First-principles data

compound, symmetry, case, functional, result
BaCuO₂ (barium cuprate), No. 63, at T = 300 K, r2SCAN, median group speed of heat-carrying modes in the direction of poorest heat conduction 1.8 km/s; κ-weighted median phonon lifetime for transport along the least conductive direction 4.9 ps
stibivanite-2O (VSb₂O₅), -, at T = 600 K, r2SCAN+U, median group velocity of heat-carrying phonons along the direction of highest thermal conductivity 1.9 km/s; median heat-carrier lifetime in the most thermally conductive direction 2.4 ps
NaBeAs, P63/mmc, at 300 K, r2SCAN, median group speed of heat-carrying modes in the direction of poorest heat conduction 1.9 km/s; κ-weighted median phonon lifetime for transport along the least conductive direction 10 ps
Ni(SCN)₂ (nickel(II) thiocyanate), No. 12, at T = 300 K, r2SCAN+rVV10, median group velocity of heat-carrying phonons along the direction of highest thermal conductivity 5.0 km/s
K3Lu(PO4)2, P21/m, at 300 K, r2SCAN, median group velocity of heat-carrying phonons along the direction of highest thermal conductivity 2.1 km/s; median heat-carrier lifetime in the most thermally conductive direction 3.4 ps
BaBiO2I, Cmcm, at 600 K, r2SCAN, median group speed of heat-carrying modes in the direction of poorest heat conduction 1.1 km/s; κ-weighted median phonon lifetime for transport along the least conductive direction 12 ps
HgGa4As4Se, R3m, at 600 K, r2SCAN+rVV10, median group speed of heat-carrying modes in the direction of poorest heat conduction 1.3 km/s; κ-weighted median phonon lifetime for transport along the least conductive direction 3.9 ps
PdLi₂O₂, No. 71, at T = 300 K, r2SCAN, median group speed of heat-carrying modes in the direction of poorest heat conduction 2.2 km/s; κ-weighted median phonon lifetime for transport along the least conductive direction 17 ps
PtCuAg₂O₄, No. 10, at T = 300 K, r2SCAN, median group velocity of heat-carrying phonons along the direction of highest thermal conductivity 2.2 km/s; median heat-carrier lifetime in the most thermally conductive direction 2.6 ps
Mg4NF5, C2/m, at 300 K, r2SCAN, median group velocity of heat-carrying phonons along the direction of highest thermal conductivity 3.0 km/s; median heat-carrier lifetime in the most thermally conductive direction 0.82 ps
ZrOTe, No. 129, at T = 300 K, r2SCAN+rVV10, median group velocity of heat-carrying phonons along the direction of highest thermal conductivity 2.4 km/s; median heat-carrier lifetime in the most thermally conductive direction 16 ps
VFeSe₂, No. 115, at T = 300 K, r2SCAN+rVV10, median group speed of heat-carrying modes in the direction of poorest heat conduction 1.1 km/s; κ-weighted median phonon lifetime for transport along the least conductive direction 60 ps